Computed values

r2SCAN+U gives monoclinic Mn₅Li₅O₁₂ (No. 12) a total magnetic moment per atom of 0.00 μB per atom.